First-principles data

RaSeF6 (space group R-3m) by r2SCAN → energy above hull 31 meV/atom, cohesive energy 3.81 eV/atom, density 5.54 g/cm³, formation energy with spin-orbit coupling -2.651 eV/atom
Rb3Tl3ZnCl8 (space group R-3m) by r²SCAN+rVV10 → energy above hull 88 meV/atom, cohesive energy 3.09 eV/atom, density 3.99 g/cm³, formation energy with spin-orbit coupling -1.601 eV/atom
MnSnO(PO4) (space group P-1) by r²SCAN+U → energy above hull 56 meV/atom, density 5.06 g/cm³, formation energy with spin-orbit coupling -2.192 eV/atom
Li2TlTmCl6 (space group R-3) by r²SCAN+rVV10 (remark: 4f levels left out) → energy above hull 27 meV/atom, density 3.67 g/cm³, formation energy with spin-orbit coupling -2.145 eV/atom
V2MoSiO6 (space group P1) by r²SCAN+U → energy above hull 107 meV/atom, density 5.35 g/cm³
beryllium telluride (space group F-43m) by r2SCAN → energy above hull 0.0 meV/atom, cohesive energy 3.50 eV/atom, density 5.01 g/cm³, formation energy with spin-orbit coupling -0.454 eV/atom [experiment: cohesive energy = 661 kJ/mol (heats of formation), density = 5.09 g/cm³ (zincblende, calculated density)]
C26H26N2S4 (space group P1) by r²SCAN+rVV10 → energy above hull 204 meV/atom, cohesive energy 4.85 eV/atom, density 1.42 g/cm³
Cs2MnAuBr6 (space group I4/mmm) by r²SCAN+U+rVV10 → energy above hull 63 meV/atom, density 5.19 g/cm³, formation energy with spin-orbit coupling -1.265 eV/atom
Mg6NiCrO8 (space group P4/mmm) by r²SCAN+U → energy above hull 111 meV/atom, density 4.23 g/cm³
C16H12Br2N4O2 (space group P-1) by r²SCAN+rVV10 → energy above hull 353 meV/atom, cohesive energy 5.02 eV/atom, density 1.92 g/cm³
C8H8Br2N4O2Re (space group C2/c) by r²SCAN+rVV10 → energy above hull 230 meV/atom, cohesive energy 4.91 eV/atom, density 2.81 g/cm³, formation energy with spin-orbit coupling -0.261 eV/atom
C26H36N2O12Zn3 (space group P-1) by r²SCAN+rVV10 → energy above hull 108 meV/atom, cohesive energy 4.69 eV/atom, density 1.76 g/cm³